compound, space group, system, method, result
CdZn4SeTe4, "R3m, #160", -, TASK, electron band mass 0.18 m_e
MgInAlTe4, "I-4, #82", "Be_Al, optimal growth conditions for forming the defect", r2SCAN+rVV10 with HSE06 band edges, midgap formation energy 0.43 eV
Pb2Ti4O9F2, C2/m, -, "derived from AMSET without the carriers' screening of phonons (r2SCAN's bands fitted to HSE06's, with spin-orbit coupling), and from the phonons' Boltzmann equation (r2SCAN+U)", maximum p-type thermoelectric figure of merit at room temperature (calculated κL) 0.056
Al2SeSCl2, Pm, -, r2SCAN+D3(BJ), strong-absorption onset (α = 10 μm⁻¹) 4.982 eV; reflectance at 589 nm 12.19 %; refractive index n (λ = 589 nm) 2.073; extinction coefficient at 589 nm 0.000; refractive index n (λ = 193 nm) 2.732; extinction coefficient at 193 nm 1.605